Computed values

PBEsol run on CrLa2O6 [I-42m] finished: unit cell volume (18 atoms) = 278.1 Å³
r2SCAN+SOC run on Ti2MoAlC2 [P63mc] finished: unit cell volume = 148.2 Å³, number of atoms in the cell = 12
PET-OMat-S (machine-learned potential) run on MgNi2O3 [C2/m] finished: unit cell volume (12 atoms) = 113.8 Å³
r²SCAN run on BiAlNi2Hf2 [I-42d] finished: unit cell volume = 443.3 Å³, number of atoms in the cell = 24
r²SCAN run on Y3CN [Fddd] finished: unit cell volume (Z = 16) = 1545 Å³
PBEsol run on UPSe [P4/nmm] finished: unit cell volume = 118.5 Å³, number of formula units Z = 2
PBE run on CuS [P63/mmc] finished: unit cell volume = 59.84 Å³, number of formula units Z = 2
PBE run on ZnO finished: unit cell volume (4 atoms) = 49.87 Å³